DFT results

[DFT-HSE06] 2H-MoTe2 in P63/mmc, I on Te's site: PL FWHM (300 K, hole capture, initial charge 0) = 0.23 eV
[r2SCAN with HSE06 band edges] NaPO3NH3 in P63, F on O's site: PL FWHM (300 K, hole capture, initial charge -1) = 1.03 eV